DFT results

formula & space group & system & method & remark & result \\
\hline
TiVO3(PO4) & No. 85 & - & HSE06 & - & calculated band gap Eg 2.0 eV \\
Ba2PdHfO6 (barium palladium hafnium oxide) & No. 225 & - & r²SCAN + SOC & The undoped crystal's own electrons and holes change the coefficient by 10 μV/K or more up to 10¹⁸ per cm³ at 900 K, and the second set's often at heavier doping and lower temperature too. Those values hang on the gap, and on giving electrons and holes the same relaxation time. r2SCAN usually makes a gap too narrow. HSE06 gives these bands a gap of 2.85 eV & intrinsic Seebeck coefficient at 900 K -700 μV/K \\
Ir4Ni intermetallic & No. 12 & - & r2SCAN & - & near-Fermi-level density of states (DOS, window half-width ≈ 0.4 eV) 1.131 states/eV per atom \\
ordered In0.2Al0.8Sb & No. 44 & Co_In defect & r²SCAN+rVV10 with HSE06 band edges & - & ZPL for capture of a valence-band hole (initial charge state -2) 1.35 eV; dFC (hole capture, initial charge state -2) 0.12 eV; avg. phonon energy (h⁺ capture at q = -2) 18 meV; lower bound on the electron–phonon coupling strength (Huang–Rhys S) for hole capture at defect charge -2 6.6; classical barrier for nonradiative hole capture in charge state -2 3.19 eV; luminescence peak if a centre of charge -2 captures a hole radiatively 1.23 eV \\
Hf2NbGa & Cmcm & - & PBEsol & - & mean atomic volume 18 A^3/atom \\
Cs2Al2P2S & No. 12 & under biaxial strain of -2% in the (001) plane & HSE12s+SOC & - & lowest zone-centre optic mode frequency (negative when imaginary) 50.03 cm^-1 \\
Ag2HfAs2 (silver hafnium arsenide) & No. 164 & - & r²SCAN-L & - & near-Fermi-level density of states (DOS, window half-width ≈ 0.2 eV) 0.086 states/eV per atom \\
CaCu3Ga2Ta2O12 & Pn-3 & at 600 K & r2SCAN & - & frequency at which the normalised accumulated lattice thermal conductivity reaches 50% 63 cm^-1; frequency at which the normalised accumulated lattice thermal conductivity reaches 90% 172 cm^-1 \\
Ni3VTe4 (nickel vanadium telluride) & No. 215 & - & r2SCAN & - & MFA critical temperature Tc 314 K; asymptotic Curie temperature 314 K; spin-wave bandwidth 113 meV \\
ScTi2Zn6 intermetallic & No. 191 & - & PET-OMat-S (machine-learned potential) & without LO-TO splitting & highest phonon wavenumber at q = 0 (without LO–TO splitting) 249 cm^-1 \\
Fe2Al9 & P21/c & - & r2SCAN & - & local magnetic moment on Fe 0.44 Bohr magnetons \\
Sc2Se2S & Immm & - & r2SCAN & - & clamped-ion dielectric permittivity ε(∞) 8.37; ionic contribution to the dielectric constant 12.5; RI 2.89; refractive index anisotropy (Δn) 0.253; below-gap reflectance 0.236; electronic part of the polarisability (αel) 19.7 Å³ per formula unit \\